{"formula": "Ni₄Ru₂WMoSi₁₀", "sg": "#5", "xc": "MACE-MPA-0 (machine-learned potential)", "remark": "without LO-TO splitting", "highest-frequency Γ mode without LO–TO splitting [cm⁻¹]": 350}
{"formula": "BeCdSe₂", "sg": "#8", "xc": "r²SCAN", "remark": "without LO-TO splitting", "highest-frequency Γ mode without LO–TO splitting [cm⁻¹]": 494}
{"formula": "guanidinium tribromocadmate (CdCN₃H₆Br₃)", "sg": "#15", "xc": "r2SCAN+rVV10", "remark": "without LO-TO splitting", "highest-frequency Γ mode without LO–TO splitting [cm⁻¹]": 3643}
{"formula": "Hg₂CdS₂Se", "sg": "#160", "xc": "r²SCAN", "remark": "without LO-TO splitting", "highest-frequency Γ mode without LO–TO splitting [cm⁻¹]": 281}
{"formula": "SnIn₂O", "sg": "#194", "xc": "MACE-MPA-0 (machine-learned potential)", "remark": "without LO-TO splitting", "highest-frequency Γ mode without LO–TO splitting [cm⁻¹]": 153}
{"formula": "beryllium oxide (BeO)", "sg": "#176", "case": "under an applied pressure of 4.5 GPa", "xc": "r²SCAN", "remark": "without LO-TO splitting", "highest-frequency Γ mode without LO–TO splitting [cm⁻¹]": 1086, "measured": "BeO (bromellite, P63mc) at ambient pressure: highest zone-centre phonon 1097 cm⁻¹ (Raman)"}
{"formula": "molybdenum mononitride (MoN)", "sg": "#194", "case": "-2.4% equibiaxial strain in (112̄0)", "xc": "SevenNet-0 (machine-learned potential)", "remark": "without LO-TO splitting", "highest-frequency Γ mode without LO–TO splitting [cm⁻¹]": 529}
{"formula": "CdLuCsTe₃", "sg": "#63", "xc": "r2SCAN+rVV10", "remark": "without LO-TO splitting", "highest-frequency Γ mode without LO–TO splitting [cm⁻¹]": 172}
{"formula": "Au2CaSiTe4", "sg": "I-42m", "xc": "GGA-PBEsol", "remark": "without LO-TO splitting", "highest-frequency Γ mode without LO–TO splitting [cm⁻¹]": 335}
{"formula": "NaKSi₂O₅", "sg": "#14", "xc": "r²SCAN", "remark": "without LO-TO splitting", "highest-frequency Γ mode without LO–TO splitting [cm⁻¹]": 1154}
{"formula": "Na₂CoH₂P₂O₆", "sg": "#19", "xc": "r2SCAN+U", "remark": "without LO-TO splitting", "highest-frequency Γ mode without LO–TO splitting [cm⁻¹]": 2511}
{"formula": "Au7Co", "sg": "Fm-3m", "xc": "HSE", "remark": "not the ground state; without LO-TO splitting", "highest-frequency Γ mode without LO–TO splitting [cm⁻¹]": 155}